Computed values

Q: What does r2SCAN+U give for Bi2CoMnO6 [#15]?
A: The ρ is 8.74 g cm⁻³ and the E_compound − E_competing phases is 22 meV atom⁻¹.

Task: estimate the r2SCAN+rVV10 result for the 119Sn Mössbauer spectrum of FeSnCl4 [P21/c].
Answer: Sn IS vs. CaSnO3 or SnO2 4.09 mm/s, ΔEQ(Sn) 0.71 mm/s, principal EFG component Vzz at the Sn site -8.45 ×10²¹ V/m² and electric field gradient asymmetry η at the tin nucleus 0.31

Q: What does r2SCAN meta-GGA give for La3Pd12Sn [#123]?
A: The La 5d orbital occupancy per atom is 2.2, the centre of gravity of the occupied La 5d states with respect to the Fermi energy is -2.98 eV, the La 4f orbital occupancy per atom is 0.3, the centre of gravity of the occupied La 4f states with respect to the Fermi energy is -2.48 eV, the Pd 4d orbital occupancy per atom is 9.3 and the centre of gravity of the occupied Pd 4d states with respect to the Fermi energy is -2.75 eV.

Q: What does r2SCAN meta-GGA give for the (111) surface of W6Fe6C [Fd-3m] (ending in 3 Fe over Fe and, on the other side, ending in Fe over 3 W)?
A: The average surface energy is 3.19 J m⁻² and the mean surface stress (fxx + fyy)/2 (tension positive) is 3.8 N/m.